r2SCAN predicts that orthorhombic LaInO₃ has a highest polar longitudinal frequency of 609 cm-1.